Compound; Space group; System; Functional; Result
C₁₀H₆Tl₂F₄N₄; C2/m, No. 12; 3 GPa; rVV10; volume 10.8 A^3/atom
Sc₃WN₅; P1̄, No. 2; -; r2SCAN; "ρ 5.99 g/cm^3; cohesive energy (E_coh) 6.45 eV/atom"
SbO(AsO₄); P2₁2₁2₁, No. 19; Si atom occupying a Sb lattice site; r2SCAN with HSE06 band edges; 300 K emission peak width (FWHM) for capture of a CBM electron by the 0 charge state 0.73 eV
CuNiO2; C2/m; +1% biaxial strain in the (001) plane; PBEsol; lowest Γ-point phonon frequency excluding acoustic modes (imaginary reported as negative) 128.3 1/cm
Fe₄CoGa₂; R3̄m, No. 166; -; r2SCAN; "Fe 3d projected DOS at the Fermi level (states/eV per Fe atom) 0.56; Co 3d projected DOS at the Fermi level (states/eV per Co atom) 1.13; Ga 4s projected DOS at the Fermi level (states/eV per Ga atom) 0.046; Ga 4p projected DOS at the Fermi level (states/eV per Ga atom) 0.21"
Na₂GeOsO₆; P1, No. 1; -; r2SCAN; "occupation n_2p per O atom 4.9; oxygen 2p band centre (filled states only, valence band top at zero) -3.77 eV"
Ag₂AlBSe₄; I4̄, No. 82; -; PET-OMAD-S (machine-learned potential); "lowest Γ-point phonon frequency excluding acoustic modes (imaginary reported as negative) 23.41 1/cm; κl,avg (300 K) 0.846 W/(m K); κL perpendicular to c at 300 K 0.866 W/(m K); c-axis phonon thermal conductivity κph at T = 300 K 0.806 W/(m K); mean κ_lat of the monoisotopic crystal at T = 300 K 0.857 W/(m K)"
Ba₃AgTe₂O₉; P3̄m1, No. 164; -; r2SCAN; total DOS at the Fermi energy calculated with SOC 0.06 per eV per atom